Calculations on tetragonal AlZn3Pt4Y2 in P-4m2, tetragonal with r²SCAN yield a cell volume (Z = 1) of 180.6 Å³.
Calculations on HfAuCuIn in F-43m with SevenNet-0 (machine-learned potential) yield a cell volume of 288.1 Å³ and a number of atoms in the cell of 16.
With r2SCAN+D3(BJ), we obtain for tetragonal Nb8Se3S in I4mm, tetragonal a cell volume (24 atoms) of 440.0 Å³.
Calculations on orthorhombic Pd2Ta in Immm, orthorhombic with rVV10 yield a cell volume of 97.83 Å³ and a number of formula units Z of 2.